First-principles data

At the PBEsol level, yttrium fluoroselenide (YSeF) (space group P4/nmm, #129) shows a cell volume (Z = 2) of 103.0 Å³.

According to r2SCAN, SrCo2GeN (space group Cmcm, #63) has a cell volume of 286.2 Å³ and a number of formula units Z of 4.

At the r2SCAN level, Ru7Nb3O20 (space group P2_1/m, #11) shows a cell volume (60 atoms) of 656.4 Å³.

According to LDA, AuAlGeSe4 (space group I-4) has a cell volume (Z = 2) of 332.8 Å³.

According to PET-OMat-S (machine-learned potential), NbMoCr2N2 (space group P4mm, #99) has a cell volume of 65.96 Å³, a number of atoms in the cell of 6 and a volume per atom of 10.99 Å³.

According to r2SCAN+U, Pb2CrOsO6 (space group R-3, #148) has a cell volume (hexagonal axes) of 365.4 Å³ and a number of formula units Z of 3.

According to HSE06, LaSnBO5 (space group P3_1, #144) has a cell volume of 306.2 Å³ and a number of atoms in the cell of 24.

According to PBEsol, Ba6Sr4La2Cu3O6N6 (space group Immm, #71) has a cell volume (54 atoms) of 1028 Å³.

According to PET-OMAD-S (machine-learned potential), GaAlPSb (space group P2/m, #10) has a cell volume of 197.5 Å³, a number of formula units Z of 2 and a volume per atom of 24.69 Å³.

According to SCAN+rVV10, Ca3Al4Cd2 (space group P-62m) has a cell volume of 207.1 Å³, a number of atoms in the cell of 9 and a volume per atom of 23.01 Å³.

At the PBEsol level, Ga4Al3P4As3 (space group Imm2, #44) shows a cell volume (Z = 2) of 596.4 Å³ and a volume per atom of 21.30 Å³.

At the r2SCAN level, MoZn5 (space group Cmmm) shows a cell volume of 168.5 Å³ and a number of atoms in the cell of 12.

At the r2SCAN+rVV10 level, wurtzite mercuric sulfide shows a cell volume of 102.5 Å³ and a number of formula units Z of 2.

According to r2SCAN, BaAg2Au2Sb2 (space group R-3m) has a cell volume (hexagonal axes, 21 atoms) of 515.8 Å³.

According to r2SCAN+rVV10, Rb3CuCl4 (space group Pmn2_1, #31) has a cell volume of 567.2 Å³, a number of formula units Z of 2 and a volume per atom of 35.45 Å³.

According to rev-vdW-DF2, YAl3B2N6 (space group Cm, #8) has a cell volume (24 atoms) of 256.3 Å³.

At the r2SCAN+rVV10 level, CsNa2TlCl6 (space group R3, #146) shows a cell volume (hexagonal axes, Z = 3) of 846.0 Å³ and a volume per atom of 28.20 Å³.

At the r2SCAN level, Ni2Pd4GaSi5 (space group Pmc2_1, #26) shows a cell volume of 335.8 Å³ and a number of atoms in the cell of 24.

According to r2SCAN, CsLu(SO4)2 (space group P-3m1, #164) has a cell volume (Z = 1) of 217.3 Å³ and a volume per atom of 18.11 Å³.

According to r2SCAN, NaAuCd (space group Pnma, #62) has a cell volume (Z = 4) of 273.8 Å³.

At the r2SCAN level, TlInGa2N4 (space group I-42m) shows a cell volume of 220.5 Å³ and a number of atoms in the cell of 16.

According to r2SCAN+SOC, Bi2WO6 (space group Aea2) has a cell volume (Z = 4) of 503.4 Å³.

At the HSE06 level, SnW2O7 (space group P2/c, #13) shows a cell volume (Z = 2) of 269.8 Å³.

According to r2SCAN, NaScGaZr2N5 (space group R3m, #160) has a cell volume (hexagonal axes, Z = 6) of 740.4 Å³.

According to r2SCAN+U, RbZrVF7 (space group Cmcm) has a cell volume of 607.2 Å³ and a number of atoms in the cell of 40.

At the MACE-MPA-0 (machine-learned potential) level, hexagonal zinc telluride (space group P6_3mc, #186) shows a cell volume of 119.7 Å³, a number of formula units Z of 2 and a volume per atom of 29.92 Å³.

According to r2SCAN, La6ZnGe2 (space group Immm) has a cell volume of 1120 Å³ and a number of atoms in the cell of 36.

According to r2SCAN, ZrTi2C (space group C2/m, #12) has a cell volume of 127.4 Å³, a number of atoms in the cell of 8 and a volume per atom of 15.93 Å³.

At the r2SCAN level, YAg3S3 (space group R-3, #148) shows a cell volume (hexagonal axes) of 902.2 Å³ and a number of atoms in the cell of 42.

At the r2SCAN level, Pd3Cu (space group P-3m1, #164) shows a cell volume (12 atoms) of 170.0 Å³.

According to r2SCAN, lithium triborate (LiB3O5) (space group P2_1, #4) has a cell volume of 130.3 Å³ and a number of formula units Z of 2.

At the r2SCAN+rVV10 level, Cu2InGaTe4 (space group I-42m, #121) shows a cell volume (16 atoms) of 453.0 Å³ and a volume per atom of 28.31 Å³.